First-principles data

Mg3MoO6 (space group R-3) by r²SCAN -> isochoric heat capacity (50 K) 16 J/(mol K), isochoric heat capacity (100 K) 64 J/(mol K), isochoric heat capacity (200 K) 144 J/(mol K), isochoric heat capacity (298 K) 186 J/(mol K), isochoric heat capacity (600 K) 230 J/(mol K), isochoric heat capacity (1000 K) 242 J/(mol K)
eldfellite-type NaV(SO4)2 by r2SCAN+U -> isochoric heat capacity (50 K) 36 J/(mol K), isochoric heat capacity (100 K) 88 J/(mol K), isochoric heat capacity (200 K) 154 J/(mol K), isochoric heat capacity (298 K) 194 J/(mol K), isochoric heat capacity (600 K) 257 J/(mol K), isochoric heat capacity (1000 K) 282 J/(mol K)